Computed values

TiCu4Al in F-43m
functional: PET-MAD-S 1.6 (machine-learned potential)
conventional cell volume (Z = 4): 312.0 Å³

Sc4Rh7Sn6 in Im-3m
functional: r2SCAN
unit cell volume: 619.8 Å³
number of atoms in the cell: 34
volume per atom: 18.23 Å³

xenotime yttrium(III) phosphate in I41/amd, No. 141
functional: optB86b-vdW
unit cell volume (24 atoms): 288.2 Å³

alpha-quartz SiO2 in P3121
functional: BKS (force field)
cell volume V (9 atoms): 114.5 Å³

hexagonal Hf3IrPdIn3 in P-6, No. 174
functional: r2SCAN
volume of the unit cell (8 atoms): 159.2 Å³

tetragonal SrIrAs in I41md, No. 109
functional: r2SCAN
unit cell volume: 271.9 Å³
number of formula units Z: 4
volume per atom: 22.66 Å³

A15 trivanadium silicide
functional: r2SCAN
unit cell volume (Z = 2): 102.3 Å³

Sr2Au2PAs in P-6m2
functional: HSE06
unit-cell volume: 144.0 Å³
number of formula units Z: 1

Ti2CGe MAX phase in P63/mmc, No. 194
functional: r2SCAN
unit-cell volume (8 atoms): 106.6 Å³
volume per atom: 13.32 Å³

MgZn3O4 in Pmm2
functional: PET-OMat-S+D3(BJ) (machine-learned potential)
unit cell volume: 96.54 Å³
number of atoms in the cell: 8
volume per atom: 12.07 Å³

monoclinic Sc2InAlN4 in P2/m, No. 10
functional: SG4
volume of the unit cell (8 atoms): 86.82 Å³

zinc-blende AlAs in F-43m
functional: LDA
cell volume V: 179.9 Å³
number of atoms in the cell: 8
volume per atom: 22.48 Å³

monoclinic InHS in C2/m, No. 12
functional: r2SCAN+rVV10
conventional cell volume (12 atoms): 268.9 Å³
volume per atom: 22.41 Å³

trigonal PbMgSeTe in P3m1, No. 156
functional: PET-OMAD-S (machine-learned potential)
conventional cell volume (Z = 1): 137.8 Å³
volume per atom: 34.45 Å³

orthorhombic Zr2FeAu in Pmc21, No. 26
functional: PBEsol
cell volume (Z = 2): 143.0 Å³

tetragonal InGaSbAs in P4/nmm, No. 129
functional: GAM
unit-cell volume: 225.8 Å³
number of formula units Z: 2

monoclinic ordered Sn0.5Ge0.5O2 in P21/c, No. 14
functional: PBE
cell volume (12 atoms): 133.5 Å³

tetragonal Na4RuIr3Ge4 in P-42m, No. 111
functional: r2SCANh
cell volume: 234.7 Å³
number of atoms in the cell: 12
volume per atom: 19.56 Å³

LaY3Zr4O14 in R-3m
functional: r2SCAN
unit cell volume (hexagonal axes, 66 atoms): 888.1 Å³
volume per atom: 13.46 Å³

cubic Sc4Bi3 in I-43d, No. 220
functional: r2SCAN
cell volume: 707.6 Å³
number of formula units Z: 4

monoclinic Sr2CoPtO6 in P21/c, No. 14
functional: r2SCAN+U
volume of the unit cell (Z = 2): 242.6 Å³

monoclinic Au3I2ClBr6 in C2/m, No. 12
functional: SOGGA
conventional cell volume: 711.1 Å³
number of formula units Z: 2

tetragonal WSiO4 in I-4m2, No. 119
functional: PBEsol
unit cell volume: 128.6 Å³
number of atoms in the cell: 12

cubic MgPd2As in Fm-3m, No. 225
functional: PET-OMAD-S (machine-learned potential)
unit-cell volume (Z = 4): 246.3 Å³